DFT results

r2SCAN with spin–orbit coupling predicts that n-type conduction in TiRuRhAl (#216) (remark: The undoped crystal's own electrons and holes change the coefficient by 10 μV/K or more up to 10¹⁹ per cm³ at 300 K, up to 10²⁰ at 600 K and up to 10²¹ at 900 K, and the second set's often at heavier doping and lower temperature too. Those values hang on the gap, and on giving electrons and holes the same relaxation time. HSE06 gives these bands a gap of 0.45 eV) has a max. power factor/τ (T = 300 K) of 44 ×10¹⁰ W/(m K² s), a max. power factor/τ (T = 600 K) of 72 ×10¹⁰ W/(m K² s) and a max. power factor/τ (T = 900 K) of 92 ×10¹⁰ W/(m K² s).
r2SCAN with spin–orbit coupling predicts that n-type conduction in magnesium germanium phosphide (#115) (remark: The undoped crystal's own electrons and holes change the coefficient by 10 μV/K or more up to 10¹⁸ per cm³ at 600 K and up to 10¹⁹ at 900 K, and the second set's often at heavier doping and lower temperature too. Those values hang on the gap, and on giving electrons and holes the same relaxation time. r2SCAN usually makes a gap too narrow. HSE06 gives these bands a gap of 1.01 eV) has a max. power factor/τ (T = 300 K) of 6.5 ×10¹⁰ W/(m K² s), a max. power factor/τ (T = 600 K) of 29 ×10¹⁰ W/(m K² s) and a max. power factor/τ (T = 900 K) of 64 ×10¹⁰ W/(m K² s).
r2SCAN with spin–orbit coupling predicts that hole-type charge carriers in SrYCuTe₂Se (#63) (remark: The undoped crystal's own electrons and holes change the coefficient by 10 μV/K or more up to 10¹⁸ per cm³ at 900 K, and the second set's often at heavier doping and lower temperature too. Those values hang on the gap, and on giving electrons and holes the same relaxation time. r2SCAN usually makes a gap too narrow. HSE06 gives these bands a gap of 1.10 eV) has a max. power factor/τ (Seebeck magnitude ≥ 100 μV/K, T = 300 K) of 4.6 ×10¹⁰ W/(m K² s).
r2SCAN with spin–orbit coupling predicts that holes in Al2O3 (Pbcn) has a max. power factor/τ (T = 300 K) of 11 ×10¹⁰ W/(m K² s), a max. power factor/τ (T = 600 K) of 26 ×10¹⁰ W/(m K² s) and a max. power factor/τ (T = 900 K) of 31 ×10¹⁰ W/(m K² s).
r2SCAN with spin–orbit coupling gives holes in HgAl2S4 (I-4) a max. power factor/τ (T = 300 K) of 32 ×10¹⁰ W/(m K² s), a max. power factor/τ (T = 600 K) of 39 ×10¹⁰ W/(m K² s) and a max. power factor/τ (T = 900 K) of 40 ×10¹⁰ W/(m K² s).
r2SCAN with spin–orbit coupling predicts that electrons in Cs2S (Pnma) has a max. power factor/τ (Seebeck magnitude ≥ 100 μV/K, T = 300 K) of 3.7 ×10¹⁰ W/(m K² s).
HSE06 with spin–orbit coupling predicts that hole-type charge carriers in CdZnSe₂ (#31) has a max. power factor/τ (T = 300 K) of 4.6 ×10¹⁰ W/(m K² s), a max. power factor/τ (T = 600 K) of 15 ×10¹⁰ W/(m K² s) and a max. power factor/τ (T = 900 K) of 28 ×10¹⁰ W/(m K² s).
r2SCAN with spin–orbit coupling gives n-type conduction in Y₆TeO₁₂ (#148) a max. power factor/τ (T = 300 K) of 3.6 ×10¹⁰ W/(m K² s), a max. power factor/τ (T = 600 K) of 9.3 ×10¹⁰ W/(m K² s) and a max. power factor/τ (T = 900 K) of 14 ×10¹⁰ W/(m K² s).